[a calculation of masses (PBEsol's bands fitted to HSE06's, with spin-orbit coupling)] Al3IMgTe4 (R3m), carriers: electrons: HSE06 minimum direct CB1–CB2 splitting near the CBM = 0.30 eV, min[E_CB2(k) − E_CB1(k)] for k near the CBM (HSE06, up to 5 eV) = 0.3 eV